First-principles data

crystal  symmetry  system  method  phonon-limited resistivity at 77 K by Ziman's formula in r2SCAN, with any correction for spin-orbit coupling [μΩ cm]
rhombohedral PdSnSe2  R-3m  spin-orbit: if heavy  the Boltzmann equation for a metal (r²SCAN, scaled by Ziman's formula, with PBEsol's spin-orbit correction)  8.54